Simulation summary

Crystal; Symmetry; Theory; Remark; one-third of the trace of the high-frequency dielectric tensor; Mean phonon thermal conductivity κph at a temperature of 300 K [W/(m K)]; κL (⊥ c, 300 K) [W/(m K)]; c-axis κ_lat at 300 K [W/(m K)]; Average κL at 300 K (isotopically pure) [W/(m K)]; Directionally averaged long-wavelength refractive index
TiSiC2; P63mc, No. 186; PBEsol; doubtful; 15.13; 74.87; 89.89; 44.83; 79.90; 3.889